With DFT (PBEsol), we obtain for tetragonal CSi$_5$ (I$\bar{4}$m2) (remark: metallic, and in good metals electrons carry most of the heat; the lattice part leaves out scattering by electrons, so may be too high) a lowest zone-center optical phonon frequency (negative if imaginary) of 118.8 cm⁻¹, an average κ$_L$ at 300 K of 40.00 W/(m K), a lattice thermal conductivity perpendicular to the c axis at 300 K of 44.23 W/(m K) and an average κ$_L$ at 300 K (isotopically pure) of 41.36 W/(m K).
With DFT (r2SCAN), we obtain for the neutral point defect V$_{\mathrm{Zn}}$ in orthorhombic BaZnOS (Cmcm) (zinc chemical potential at its upper limit) a change in net magnetic moment of 0.0 μB.
Calculations on free carriers (electrons) in rhombohedral Sr$_4$ZnRe$_2$O$_{12}$ (strontium zinc rhenium oxide) (R$\bar{3}$m) with HSE06 with spin–orbit coupling yield a maximum PF/τ at 300 K of 24 ×10¹⁰ W/(m K² s), a maximum PF/τ at 600 K of 29 ×10¹⁰ W/(m K² s) and a maximum PF/τ at 900 K of 29 ×10¹⁰ W/(m K² s).
Calculations on orthorhombic Mg-Zn-Al compound Mg$_{14}$ZnAl (Amm2) with DFT (r2SCAN) yield a spectral reflectance R(λ) at 450 nm of 91 %, a spectral reflectance R(λ) at 550 nm of 90 %, a spectral reflectance R(λ) at 633 nm of 90 % and a spectral reflectance R(λ) at 650 nm of 90 %.
With r²SCAN+rVV10 with HSE06 band edges, we obtain for Cr on Ga's site in GaTeCl (Pnnm) a zero-phonon transition energy for hole capture by the q = -1 defect of 1.60 eV, a relaxation energy for hole capture in charge state -1 of 0.37 eV, an avg. phonon energy (h⁺ capture at q = -1) of 20 meV, a classical hole capture barrier from the configuration coordinate diagram (initial charge -1) of 1.04 eV, a PL peak position for radiative hole capture by the -1 charge state of 1.23 eV and an emission bandwidth at 300 K for hole capture by a center of charge -1 of 0.33 eV.
Calculations on Li4CaBi2 (R-3m) with DFT-LDA yield a calculated smallest direct gap of 1.020 eV.
Calculations on monoclinic Ni-Pd-Cu compound Ni$_2$Pd$_4$Cu$_3$ (C2/m) with DFT (r2SCAN) yield a Drude plasma frequency of 5.21 eV, a Fermi-surface rms average of v$_F$ of 4.65 ×10⁵ m/s, an electrical resistivity times electron MFP of 10.4 ×10⁻¹⁶ Ω m², a ħω_p,min of 4.50 eV, a highest plasma frequency ω$_p$ in any direction of 6.06 eV and a product of bulk resistivity and mean free path (ρ$_{0λ}$) along the optimal axis of 6.74 ×10⁻¹⁶ Ω m².
With DFT (r2SCAN), we obtain for the (001) surface plane of orthorhombic Th-Hg-Sn compound Th$_2$Hg$_3$Sn$_3$ (Pmmm) a surface energy σ of 0.9 J m⁻².
With DFT (r2SCAN), we obtain for trigonal AgMnIrO$_6$ (silver manganese iridium oxide) (P$\bar{3}$1c) a μ$_{0M}$ of 0.11 T and a spin polarization at E$_F$ of -42 %.
Calculations on orthorhombic K$_2$MoBr$_4$F$_2$ (Fmmm) with r²SCAN+U+rVV10 yield a net spin moment of 0.0 Bohr magnetons per atom.
With hybrid DFT (HSE06), we obtain for Au6InSb (P4/mmm) a calculated VBM–CBM gap of 0.0 eV.
With hybrid DFT (HSE06), we obtain for a film, in (0001) orientation, of Ba$_2$NiF$_6$ (barium nickel fluoride) (thickness: approx. 9 Å, indexing: ordered cell, substitution: Sr for outermost Ba) an E$_{vac}$ − E$_{VBM}$ of 7.0 eV.